Computed values

## intermetallic ZrAuIn (F-43m)
G0W0 with spin-orbit coupling results
calculated band gap: 0.5 eV

## ZnPbS2O8 (P-3)
HSE06 hybrid DFT results
volume: 13 Å³ per atom

## a-Sn13Se87 (at.%)
r2SCAN+rVV10 results
remark: a learned potential made the glass
density: 4.48 g/cm³

## intermetallic ScTl (P4/mmm)
r2SCAN meta-GGA results
plasma frequency: 4.48 eV
rms Fermi velocity: 5.48 ×10⁵ m/s
resistivity times mean free path: 15.7 ×10⁻¹⁶ Ω m²
lowest plasma frequency: 3.90 eV
highest plasma frequency: 4.75 eV
resistivity times mean free path along best axis: 13.8 ×10⁻¹⁶ Ω m²

## NaHS (I4/m), under biaxial strain of -1.2% in the (001) plane
r2SCAN meta-GGA results
lowest optical phonon at the zone centre (negative if imaginary): 39.77 cm⁻¹
mean electronic relative permittivity: 3.311
long-wavelength refractive index (mean over directions): 1.820
birefringence (extraordinary less ordinary index): -0.098

## RhYTeO6 (P-31c), holes
r2SCAN with spin–orbit coupling results
remark: The holes are so heavy that they may hop rather than move in bands, which the calculation assumes
Seebeck coefficient at 600 K (doping 1e+18 per cm³): 866 μV/K
Seebeck coefficient at 600 K (doping 1e+19 per cm³): 668 μV/K
Seebeck coefficient at 600 K (doping 1e+20 per cm³): 469 μV/K
Seebeck coefficient at 600 K (doping 1e+21 per cm³): 269 μV/K

## Zr4O5N2 (I4cm), 300 K
r2SCAN meta-GGA results
cubic forces at classical thermal displacements percent of harmonic: 11
four phonon percent of heat carrying phonons scattering: 4
tunnelling percent of conductivity: 16

## NbGaSrBaO6 (F-43m), (1+1) SL
HSE06 hybrid DFT results
formation energy: -2.8 eV per atom

## Fm-3m HfN(100) on I-42d CuAlS2(101)
r2SCAN+rVV10 results
shortest distance across: 2.49 Å
interface dipole: -3.17 eV

## Ca7Sb3N2 (Cmmm)
r2SCAN meta-GGA results
mean Bader charge (Ca): 1.38 e
mean Bader charge (Sb): -1.89 e
mean Bader charge (N): -2.01 e

## SnSi11 (tin silicide) (P3m1)
GGA-PBEsol results
lowest optical phonon at the zone centre (negative if imaginary): 48.29 cm⁻¹

## intermetallic Ru3Co4Sn2 (P-3m1)
AM05+SOC results
remark: not the ground state
density of states within about 0.2 eV of the Fermi level: 1.328 states/eV per atom
largest spin moment on one atom: 1.330 μB
largest orbital moment on one atom, in size: 0.074 μB

## intermetallic ScAg2In (Fm-3m)
r2SCAN meta-GGA results
root-mean-square Fermi velocity: 6.48 10⁵ m/s
plasma frequency along a: 4.74 eV
plasma frequency along b: 4.74 eV
plasma frequency along c: 4.74 eV

## TiV2O4 (Imma)
r2SCAN+U results
density: 4.59 g/cm³

## Cr8Hf7MoF48 (chromium hafnium molybdenum fluoride) (I4/mmm)
PBE0 results
formation energy: -3.4 eV per atom

## MnHf3Te8 (manganese hafnium telluride) (R-3m)
HSE06 hybrid DFT results
calculated band gap: 0.0 eV